At the DFT (PBEsol) level, trigonal GaInSb₂ (space group P3m1) shows a conventional cell volume (4 atoms) of 125.5 Å³.
According to PET-OMat-S (machine-learned potential), monoclinic AgCo₂Pd (space group P2/m) has a conventional cell volume of 55.59 Å³, a number of atoms in the cell of 4 and a volume per atom of 13.90 Å³.
According to r²SCAN+rVV10, orthorhombic NbO₅V (space group Pmn2₁) has a conventional cell volume of 181.6 Å³ and a number of atoms in the cell of 14.
According to hybrid DFT (HSE06), tetragonal Ir₂Pt (space group I4/mmm) has a conventional cell volume of 86.47 Å³, a number of formula units Z of 2 and a volume per atom of 14.41 Å³.
According to DFT (PBEsol), KMoS2 (space group P-1) has a conventional cell volume of 304.1 Å³ and a number of atoms in the cell of 16.
According to MACE-MPA-0 (machine-learned potential), tetragonal MgPd₃ScY (space group I4/mmm) has a conventional cell volume of 451.6 Å³, a number of atoms in the cell of 24 and a volume per atom of 18.82 Å³.
At the DFT (PBEsol) level, monoclinic NbO₅Ta (space group P2₁/m) shows a conventional cell volume of 193.6 Å³ and a number of atoms in the cell of 14.
At the OFR2 level, tetragonal AuBaLaO₄ (space group I4mm) shows a conventional cell volume of 220.7 Å³, a number of atoms in the cell of 14 and a volume per atom of 15.76 Å³.
At the DFT (PBEsol) level, tetragonal Mo₂RhV₃ (space group P4/mmm) shows a conventional cell volume of 82.89 Å³ and a number of atoms in the cell of 6.
According to SevenNet-l3i5 (machine-learned potential), tetragonal BaCa₂OPb (space group P4/mmm) has a conventional cell volume of 136.9 Å³ and a number of formula units Z of 1.
At the AM05 level, tetragonal O₃W (space group P4/nmm) shows a conventional cell volume of 111.9 Å³ and a number of formula units Z of 2.
According to DFT (r2SCAN), orthorhombic CuSe₂ has a conventional cell volume (6 atoms) of 117.4 Å³.